Computed values

Task: estimate the r2SCAN+rVV10 result for Cs2BeSiTe4 (space group C2).
Answer: E_form -0.7 eV/atom